Computed values

r2SCAN meta-GGA run on Fr2LiIr(CN)6 (space group Fm-3m) finished: first-order pressure coefficient of the electronic gap = 63.7 meV/GPa, calculated band-gap deformation potential dE_g/d ln V = -1.77 eV, K = 27.9 GPa
r²SCAN+rVV10 run on InP (space group P42/mnm) finished: first-order pressure coefficient of the electronic gap = 85.5 meV/GPa, calculated band-gap deformation potential dE_g/d ln V = -5.51 eV, calculated direct band gap deformation potential ∂E_g,dir/∂ln V = -5.51 eV, K = 64.4 GPa; vs measured: InP (F-43m): pressure slope of the gap = 85 meV/GPa (direct gap E0), bulk modulus = 72.7 GPa
r2SCAN meta-GGA run on Rb₂Sb₂OF₁₀ (space group #14) finished: first-order pressure coefficient of the electronic gap = 32.2 meV/GPa, calculated band-gap deformation potential dE_g/d ln V = -0.48 eV, calculated direct band gap deformation potential ∂E_g,dir/∂ln V = -0.48 eV, K = 15.0 GPa
r2SCAN meta-GGA run on TaFeRuAl (space group #216) finished: first-order pressure coefficient of the electronic gap = -5.9 meV/GPa, calculated band-gap deformation potential dE_g/d ln V = 1.46 eV, calculated direct band gap deformation potential ∂E_g,dir/∂ln V = -0.94 eV, K = 247 GPa